Calculated properties

tetragonal CoLaAsN [P4/nmm] by r2SCAN => bulk elastic modulus 143 GPa
trigonal MoGa16Si15O48 [P312] by r2SCAN => bulk elastic modulus 154 GPa